Computed values

ZnCdTe2 [R3m, no. 160] was studied in HSE06 hybrid DFT, where its calculated least direct gap equals 1.69 eV.

As measured, unstrained CdBr2 (R-3m) has a band gap of 4.5 eV. Within HSE06@PBE, CdCl2-type CdBr2 [R-3m] (+1.5% uniaxial strain along [11-20]) is found to have a calculated band gap of 3.76 eV.

WMoCuAl5 [P4/mmm] was studied in DFT (PBEsol), where its volume equals 14.4 Å³/atom.

Within r2SCAN meta-GGA, Eu2SF2 [P-3m1, no. 164] is found to have a density of 6.22 g/cm³, an energy above competing phases of 19 meV/atom and a cohesive energy of 5.23 eV/atom.

Measurements on SnS2 (CdI2 type (C6), P-3m1) at ambient pressure find a smallest direct gap of 2.88 eV (direct transition, optical absorption). Within r2SCAN+D3(BJ), 1T-SnS2 (at 6 GPa) is found to have a calculated smallest direct gap of 2.231 eV.

Within DFT (PBEsol), α-Li2O (+2.25% shear strain between [001] and [110]) is found to have a mean distance to the nearest neighbour of 1.964 Å, a shortest distance from Li to its first shell of neighbours of 1.964 Å and a longest distance from Li to its first shell of neighbours of 2.005 Å.

Within r2SCAN meta-GGA, CaZnS4C4N4 [C2, no. 5] is found to have an electronic permittivity by r2SCAN of 3.19.

ZnHgSe2 [R3m, no. 160] was studied in PET-OMAD-S (machine-learned potential), where its volume equals 25.4 Å³/atom.